{"compound": "Ba2InSe4", "space_group": "P21/m", "method": "hybrid DFT (HSE06)", "calculated band gap with SOC [eV]": 0.00}
{"compound": "Ba2GeBiAs", "space_group": "P21/m", "method": "r²SCAN+rVV10", "calculated band gap with SOC [eV]": 0.00}